According to r2SCAN+rVV10, TiGe2N4 [R-3] has a cell volume V (hexagonal axes, Z = 18) of 1619 Å³.
At the MS2 level, LiSrP [P-6m2] shows a cell volume V (Z = 1) of 67.06 Å³ and a volume per atom of 22.35 Å³.